Computed values

When the Mg-Sc-Ti compound MgScTi [P4/nmm] is calculated with r2SCAN-L, the unit-cell volume is 124.6 Å³ and the number of formula units Z is 2. When tetragonal lanthanum vanadate [I41/amd] is calculated with CHGNet 0.3.0 (machine-learned potential), the unit-cell volume (24 atoms) is 373.8 Å³. We ran SevenNet-0 (machine-learned potential) on InGaAsN [Pmm2] and found that its unit-cell volume (Z = 1) is 78.81 Å³ and its volume per atom is 19.70 Å³. When the Ti-Fe-Co compound TiFe5Co6 [P2/m] is calculated with EAM (force field), the unit-cell volume (Z = 1) is 140.7 Å³. When Cs4PtI2 [Fd-3m] is calculated with PBE, the unit-cell volume (56 atoms) is 3661 Å³ and the volume per atom is 65.37 Å³. When Ag2InBO4 [I-4] is calculated with SevenNet-0 (machine-learned potential), the unit-cell volume is 207.8 Å³, the number of atoms in the cell is 16 and the volume per atom is 12.99 Å³. When tin dioxide (SnO2) [P42/nmc] is calculated with LDA, the unit-cell volume is 66.45 Å³ and the number of formula units Z is 2. We ran LDA on ZnGaAlS2O2 [C2] and found that its unit-cell volume is 220.2 Å³ and its number of atoms in the cell is 14. We ran PBE+D3(BJ) on InGaN2 [P3m1] and found that its unit-cell volume (4 atoms) is 55.07 Å³. When YRhSi [P4/nmm] is calculated with r²SCAN, the unit-cell volume is 112.8 Å³ and the number of atoms in the cell is 6. We ran SevenNet-0 (machine-learned potential) on the Ir-Cu-Al compound IrCuAl2 [Cmme] and found that its unit-cell volume is 218.6 Å³, its number of formula units Z is 4 and its volume per atom is 13.66 Å³. We ran PBEsol on AsPO4 [Cmcm] and found that its unit-cell volume is 311.8 Å³ and its number of formula units Z is 4. We ran PBEsol on Y2Co4Si3P [P4mm] and found that its unit-cell volume (Z = 1) is 139.6 Å³. We ran r²SCAN on the rubidium cadmium scandium nitride RbCdScN2 [P-4m2] and found that its unit-cell volume (5 atoms) is 106.1 Å³ and its volume per atom is 21.23 Å³. When hexagonal zinc sulfide is calculated with HISS, the unit-cell volume (Z = 2) is 78.41 Å³. We ran r²SCAN on the Sr-Ca-Au-Zn compound SrCaAu2Zn [Imm2] and found that its unit-cell volume is 245.2 Å³, its number of atoms in the cell is 10 and its volume per atom is 24.52 Å³. We ran r²SCAN on terbium titanate (Tb2Ti2O7) [Fd-3m] and found that its unit-cell volume is 1036 Å³ and its number of atoms in the cell is 88. We ran r²SCAN on YAgAs2 [Pnma] and found that its unit-cell volume is 330.6 Å³ and its number of atoms in the cell is 16. When the Sc-Rh-Co-Cd compound Sc4RhCo2Cd [R-3m] is calculated with HSE06 (remark: doubtful), the unit-cell volume (hexagonal axes, Z = 3) is 436.4 Å³. When the Hf-Cu-Al compound Hf3Cu2Al7 [R-3m] is calculated with r²SCAN, the unit-cell volume (hexagonal axes, 36 atoms) is 577.8 Å³ and the volume per atom is 16.05 Å³. We ran vdW-DF2 on skutterudite CeOs4P12 and found that its unit-cell volume is 583.4 Å³ and its number of atoms in the cell is 34. We ran LDA on HgZn5S3Se3 [P3m1] and found that its unit-cell volume is 251.4 Å³, its number of formula units Z is 1 and its volume per atom is 20.95 Å³. We ran PET-OMAD-S (machine-learned potential) on the Sc-Ag-Zn compound Sc5Ag4Zn [P4/mmm] and found that its unit-cell volume (10 atoms) is 190.4 Å³. When SnGe2S3 [P21/m] is calculated with r2SCAN+rVV10, the unit-cell volume (24 atoms) is 533.0 Å³.